{"compound": "amorphous silicon aluminum titanium phosphorus oxide (Si0.36Al0.35Ti0.22P0.07O1.86)", "method": "r2SCAN+rVV10", "remark": "a learned potential made the glass; this method failed its lab check; its conductivities tend to be low", "harmonic (Allen-Feldman) thermal conductivity at 600 K [W m⁻¹ K⁻¹]": 1.14}
{"compound": "amorphous titanium barium oxide (Ti0.59Ba0.41O1.59)", "method": "r2SCAN+rVV10", "remark": "a learned potential made the glass; this method failed its lab check; its conductivities tend to be low", "harmonic (Allen-Feldman) thermal conductivity at 100 K [W m⁻¹ K⁻¹]": 0.334, "harmonic (Allen-Feldman) thermal conductivity at 150 K [W m⁻¹ K⁻¹]": 0.436, "harmonic (Allen-Feldman) thermal conductivity at 200 K [W m⁻¹ K⁻¹]": 0.510, "harmonic (Allen-Feldman) thermal conductivity at 250 K [W m⁻¹ K⁻¹]": 0.563, "harmonic (Allen-Feldman) thermal conductivity at 400 K [W m⁻¹ K⁻¹]": 0.654, "harmonic (Allen-Feldman) thermal conductivity at 500 K [W m⁻¹ K⁻¹]": 0.683}
{"compound": "amorphous Hf18.6Al14.5Si4.1O54.7N8.2", "method": "r2SCAN+rVV10", "remark": "a learned potential made the glass; this method failed its lab check; its conductivities tend to be low", "harmonic (Allen-Feldman) thermal conductivity at 100 K [W m⁻¹ K⁻¹]": 0.356, "harmonic (Allen-Feldman) thermal conductivity at 150 K [W m⁻¹ K⁻¹]": 0.519, "harmonic (Allen-Feldman) thermal conductivity at 200 K [W m⁻¹ K⁻¹]": 0.648, "harmonic (Allen-Feldman) thermal conductivity at 250 K [W m⁻¹ K⁻¹]": 0.745, "harmonic (Allen-Feldman) thermal conductivity at 400 K [W m⁻¹ K⁻¹]": 0.911, "harmonic (Allen-Feldman) thermal conductivity at 500 K [W m⁻¹ K⁻¹]": 0.965}
{"compound": "amorphous Ge-Te-Se-Sb (29 at.% Te, 27 at.% Se and 6 at.% Sb, balance Ge)", "method": "r2SCAN+rVV10", "remark": "a learned potential made the glass; this method failed its lab check; its conductivities tend to be low", "harmonic (Allen-Feldman) thermal conductivity at 100 K [W m⁻¹ K⁻¹]": 0.148, "harmonic (Allen-Feldman) thermal conductivity at 150 K [W m⁻¹ K⁻¹]": 0.156, "harmonic (Allen-Feldman) thermal conductivity at 200 K [W m⁻¹ K⁻¹]": 0.159, "harmonic (Allen-Feldman) thermal conductivity at 250 K [W m⁻¹ K⁻¹]": 0.160, "harmonic (Allen-Feldman) thermal conductivity at 400 K [W m⁻¹ K⁻¹]": 0.162, "harmonic (Allen-Feldman) thermal conductivity at 500 K [W m⁻¹ K⁻¹]": 0.163}
{"compound": "amorphous indium magnesium tin oxide (In0.7Mg0.2Sn0.1O1.45)", "method": "r2SCAN+rVV10", "remark": "a learned potential made the glass; this method failed its lab check; its conductivities tend to be low", "harmonic (Allen-Feldman) thermal conductivity at 600 K [W m⁻¹ K⁻¹]": 0.863}
{"compound": "amorphous aluminum silicon oxide (Al0.59Si0.41O1.705)", "method": "r2SCAN+rVV10", "remark": "a learned potential made the glass; this method failed its lab check; its conductivities tend to be low", "harmonic (Allen-Feldman) thermal conductivity at 100 K [W m⁻¹ K⁻¹]": 0.464, "harmonic (Allen-Feldman) thermal conductivity at 150 K [W m⁻¹ K⁻¹]": 0.690, "harmonic (Allen-Feldman) thermal conductivity at 200 K [W m⁻¹ K⁻¹]": 0.856, "harmonic (Allen-Feldman) thermal conductivity at 250 K [W m⁻¹ K⁻¹]": 0.979, "harmonic (Allen-Feldman) thermal conductivity at 400 K [W m⁻¹ K⁻¹]": 1.19, "harmonic (Allen-Feldman) thermal conductivity at 500 K [W m⁻¹ K⁻¹]": 1.27}
{"compound": "amorphous Se-Si (12 at.% Si, balance Se)", "method": "r2SCAN+rVV10", "remark": "a learned potential made the glass; this method failed its lab check; its conductivities tend to be low", "harmonic (Allen-Feldman) thermal conductivity at 100 K [W m⁻¹ K⁻¹]": 0.118, "harmonic (Allen-Feldman) thermal conductivity at 150 K [W m⁻¹ K⁻¹]": 0.124, "harmonic (Allen-Feldman) thermal conductivity at 200 K [W m⁻¹ K⁻¹]": 0.127, "harmonic (Allen-Feldman) thermal conductivity at 250 K [W m⁻¹ K⁻¹]": 0.128, "harmonic (Allen-Feldman) thermal conductivity at 400 K [W m⁻¹ K⁻¹]": 0.130, "harmonic (Allen-Feldman) thermal conductivity at 500 K [W m⁻¹ K⁻¹]": 0.131}
{"compound": "amorphous La50Hf36Bi14 oxide", "method": "r2SCAN+rVV10", "remark": "a learned potential made the glass; this method failed its lab check; its conductivities tend to be low", "harmonic (Allen-Feldman) thermal conductivity at 100 K [W m⁻¹ K⁻¹]": 0.381, "harmonic (Allen-Feldman) thermal conductivity at 150 K [W m⁻¹ K⁻¹]": 0.504, "harmonic (Allen-Feldman) thermal conductivity at 200 K [W m⁻¹ K⁻¹]": 0.590, "harmonic (Allen-Feldman) thermal conductivity at 250 K [W m⁻¹ K⁻¹]": 0.648, "harmonic (Allen-Feldman) thermal conductivity at 400 K [W m⁻¹ K⁻¹]": 0.733, "harmonic (Allen-Feldman) thermal conductivity at 500 K [W m⁻¹ K⁻¹]": 0.758}
{"compound": "amorphous B60N40 at 2.316 g/cm³", "method": "r2SCAN+rVV10", "remark": "a learned potential made the glass; this method failed its lab check; its conductivities tend to be low", "harmonic (Allen-Feldman) thermal conductivity at 100 K [W m⁻¹ K⁻¹]": 0.422, "harmonic (Allen-Feldman) thermal conductivity at 150 K [W m⁻¹ K⁻¹]": 0.741, "harmonic (Allen-Feldman) thermal conductivity at 200 K [W m⁻¹ K⁻¹]": 1.04, "harmonic (Allen-Feldman) thermal conductivity at 250 K [W m⁻¹ K⁻¹]": 1.31, "harmonic (Allen-Feldman) thermal conductivity at 400 K [W m⁻¹ K⁻¹]": 1.85, "harmonic (Allen-Feldman) thermal conductivity at 500 K [W m⁻¹ K⁻¹]": 2.06}
{"compound": "amorphous Hf75Si25 oxide", "method": "r2SCAN+rVV10", "remark": "a learned potential made the glass; this method failed its lab check; its conductivities tend to be low", "harmonic (Allen-Feldman) thermal conductivity at 100 K [W m⁻¹ K⁻¹]": 0.348, "harmonic (Allen-Feldman) thermal conductivity at 150 K [W m⁻¹ K⁻¹]": 0.476, "harmonic (Allen-Feldman) thermal conductivity at 200 K [W m⁻¹ K⁻¹]": 0.574, "harmonic (Allen-Feldman) thermal conductivity at 250 K [W m⁻¹ K⁻¹]": 0.647, "harmonic (Allen-Feldman) thermal conductivity at 400 K [W m⁻¹ K⁻¹]": 0.770, "harmonic (Allen-Feldman) thermal conductivity at 500 K [W m⁻¹ K⁻¹]": 0.810}
{"compound": "amorphous silicon (density 2.285 g/cm³)", "method": "r2SCAN+rVV10", "remark": "a learned potential made the glass; this method failed its lab check; its conductivities tend to be low", "harmonic (Allen-Feldman) thermal conductivity at 100 K [W m⁻¹ K⁻¹]": 0.504, "harmonic (Allen-Feldman) thermal conductivity at 150 K [W m⁻¹ K⁻¹]": 0.662, "harmonic (Allen-Feldman) thermal conductivity at 200 K [W m⁻¹ K⁻¹]": 0.750, "harmonic (Allen-Feldman) thermal conductivity at 250 K [W m⁻¹ K⁻¹]": 0.801, "harmonic (Allen-Feldman) thermal conductivity at 400 K [W m⁻¹ K⁻¹]": 0.867, "harmonic (Allen-Feldman) thermal conductivity at 500 K [W m⁻¹ K⁻¹]": 0.884}
{"compound": "amorphous tin indium gallium aluminum oxide (Sn0.57In0.2Ga0.14Al0.09O1.785)", "method": "r2SCAN+rVV10", "remark": "a learned potential made the glass; this method failed its lab check; its conductivities tend to be low", "harmonic (Allen-Feldman) thermal conductivity at 100 K [W m⁻¹ K⁻¹]": 0.423, "harmonic (Allen-Feldman) thermal conductivity at 150 K [W m⁻¹ K⁻¹]": 0.573, "harmonic (Allen-Feldman) thermal conductivity at 200 K [W m⁻¹ K⁻¹]": 0.679, "harmonic (Allen-Feldman) thermal conductivity at 250 K [W m⁻¹ K⁻¹]": 0.755, "harmonic (Allen-Feldman) thermal conductivity at 400 K [W m⁻¹ K⁻¹]": 0.874, "harmonic (Allen-Feldman) thermal conductivity at 500 K [W m⁻¹ K⁻¹]": 0.911}
{"compound": "amorphous (Zr0.62Ti0.38)O2", "method": "r2SCAN+rVV10", "remark": "a learned potential made the glass; this method failed its lab check; its conductivities tend to be low", "harmonic (Allen-Feldman) thermal conductivity at 100 K [W m⁻¹ K⁻¹]": 0.489, "harmonic (Allen-Feldman) thermal conductivity at 150 K [W m⁻¹ K⁻¹]": 0.715, "harmonic (Allen-Feldman) thermal conductivity at 200 K [W m⁻¹ K⁻¹]": 0.880, "harmonic (Allen-Feldman) thermal conductivity at 250 K [W m⁻¹ K⁻¹]": 0.997, "harmonic (Allen-Feldman) thermal conductivity at 400 K [W m⁻¹ K⁻¹]": 1.18, "harmonic (Allen-Feldman) thermal conductivity at 500 K [W m⁻¹ K⁻¹]": 1.24}
{"compound": "amorphous B55Si24N21 at 2.446 g/cm³", "method": "r2SCAN+rVV10", "remark": "a learned potential made the glass; the alloy has partly unmixed; this method failed its lab check; its conductivities tend to be low", "harmonic (Allen-Feldman) thermal conductivity at 600 K [W m⁻¹ K⁻¹]": 1.30}
{"compound": "amorphous Se-In-Sn (19 at.% In and 11 at.% Sn, balance Se)", "method": "r2SCAN+rVV10", "remark": "a learned potential made the glass; this method failed its lab check; its conductivities tend to be low", "harmonic (Allen-Feldman) thermal conductivity at 100 K [W m⁻¹ K⁻¹]": 0.156, "harmonic (Allen-Feldman) thermal conductivity at 150 K [W m⁻¹ K⁻¹]": 0.167, "harmonic (Allen-Feldman) thermal conductivity at 200 K [W m⁻¹ K⁻¹]": 0.171, "harmonic (Allen-Feldman) thermal conductivity at 250 K [W m⁻¹ K⁻¹]": 0.174, "harmonic (Allen-Feldman) thermal conductivity at 400 K [W m⁻¹ K⁻¹]": 0.176, "harmonic (Allen-Feldman) thermal conductivity at 500 K [W m⁻¹ K⁻¹]": 0.177}
{"compound": "amorphous Si-Ca-O (cation ratio Si:Ca = 79:21)", "method": "r2SCAN+rVV10", "remark": "a learned potential made the glass; this method failed its lab check; its conductivities tend to be low", "harmonic (Allen-Feldman) thermal conductivity at 600 K [W m⁻¹ K⁻¹]": 1.01}
{"compound": "amorphous Te-S-Si (32 at.% S and 29 at.% Si, balance Te)", "method": "r2SCAN+rVV10", "remark": "a learned potential made the glass; this method failed its lab check; its conductivities tend to be low", "harmonic (Allen-Feldman) thermal conductivity at 100 K [W m⁻¹ K⁻¹]": 0.103, "harmonic (Allen-Feldman) thermal conductivity at 150 K [W m⁻¹ K⁻¹]": 0.111, "harmonic (Allen-Feldman) thermal conductivity at 200 K [W m⁻¹ K⁻¹]": 0.116, "harmonic (Allen-Feldman) thermal conductivity at 250 K [W m⁻¹ K⁻¹]": 0.119, "harmonic (Allen-Feldman) thermal conductivity at 400 K [W m⁻¹ K⁻¹]": 0.124, "harmonic (Allen-Feldman) thermal conductivity at 500 K [W m⁻¹ K⁻¹]": 0.125}
{"compound": "amorphous Se-Sb-S (30 at.% Sb and 29 at.% S, balance Se)", "method": "r2SCAN+rVV10", "remark": "a learned potential made the glass; this method failed its lab check; its conductivities tend to be low", "harmonic (Allen-Feldman) thermal conductivity at 100 K [W m⁻¹ K⁻¹]": 0.141, "harmonic (Allen-Feldman) thermal conductivity at 150 K [W m⁻¹ K⁻¹]": 0.150, "harmonic (Allen-Feldman) thermal conductivity at 200 K [W m⁻¹ K⁻¹]": 0.154, "harmonic (Allen-Feldman) thermal conductivity at 250 K [W m⁻¹ K⁻¹]": 0.156, "harmonic (Allen-Feldman) thermal conductivity at 400 K [W m⁻¹ K⁻¹]": 0.158, "harmonic (Allen-Feldman) thermal conductivity at 500 K [W m⁻¹ K⁻¹]": 0.159}
{"compound": "amorphous Hf17.6Mg15.3Zr6.3O56.6N4.3", "method": "r2SCAN+rVV10", "remark": "a learned potential made the glass; this method failed its lab check; its conductivities tend to be low", "harmonic (Allen-Feldman) thermal conductivity at 600 K [W m⁻¹ K⁻¹]": 1.02}
{"compound": "amorphous lanthanum hafnium silicon oxide (La0.46Hf0.36Si0.18O1.77)", "method": "r2SCAN+rVV10", "remark": "a learned potential made the glass; this method failed its lab check; its conductivities tend to be low", "harmonic (Allen-Feldman) thermal conductivity at 600 K [W m⁻¹ K⁻¹]": 0.788}
{"compound": "amorphous Si32.1Al9O21.2N37.7", "method": "r2SCAN+rVV10", "remark": "a learned potential made the glass; this method failed its lab check; its conductivities tend to be low", "harmonic (Allen-Feldman) thermal conductivity at 100 K [W m⁻¹ K⁻¹]": 0.476, "harmonic (Allen-Feldman) thermal conductivity at 150 K [W m⁻¹ K⁻¹]": 0.757, "harmonic (Allen-Feldman) thermal conductivity at 200 K [W m⁻¹ K⁻¹]": 0.973, "harmonic (Allen-Feldman) thermal conductivity at 250 K [W m⁻¹ K⁻¹]": 1.14, "harmonic (Allen-Feldman) thermal conductivity at 400 K [W m⁻¹ K⁻¹]": 1.42, "harmonic (Allen-Feldman) thermal conductivity at 500 K [W m⁻¹ K⁻¹]": 1.52}
{"compound": "amorphous IZO (In:Zn = 88:12)", "method": "r2SCAN+rVV10", "remark": "a learned potential made the glass; this method failed its lab check; its conductivities tend to be low", "harmonic (Allen-Feldman) thermal conductivity at 100 K [W m⁻¹ K⁻¹]": 0.459, "harmonic (Allen-Feldman) thermal conductivity at 150 K [W m⁻¹ K⁻¹]": 0.601, "harmonic (Allen-Feldman) thermal conductivity at 200 K [W m⁻¹ K⁻¹]": 0.699, "harmonic (Allen-Feldman) thermal conductivity at 250 K [W m⁻¹ K⁻¹]": 0.765, "harmonic (Allen-Feldman) thermal conductivity at 400 K [W m⁻¹ K⁻¹]": 0.863, "harmonic (Allen-Feldman) thermal conductivity at 500 K [W m⁻¹ K⁻¹]": 0.891}
{"compound": "amorphous SiN0.852 (density 2.725 g/cm³)", "method": "r2SCAN+rVV10", "remark": "a learned potential made the glass; this method failed its lab check; its conductivities tend to be low", "harmonic (Allen-Feldman) thermal conductivity at 600 K [W m⁻¹ K⁻¹]": 1.30}
{"compound": "amorphous Zr28.4Ba9.5O54.1N8.1", "method": "r2SCAN+rVV10", "remark": "a learned potential made the glass; this method failed its lab check; its conductivities tend to be low", "harmonic (Allen-Feldman) thermal conductivity at 100 K [W m⁻¹ K⁻¹]": 0.395, "harmonic (Allen-Feldman) thermal conductivity at 150 K [W m⁻¹ K⁻¹]": 0.537, "harmonic (Allen-Feldman) thermal conductivity at 200 K [W m⁻¹ K⁻¹]": 0.636, "harmonic (Allen-Feldman) thermal conductivity at 250 K [W m⁻¹ K⁻¹]": 0.704, "harmonic (Allen-Feldman) thermal conductivity at 400 K [W m⁻¹ K⁻¹]": 0.809, "harmonic (Allen-Feldman) thermal conductivity at 500 K [W m⁻¹ K⁻¹]": 0.840}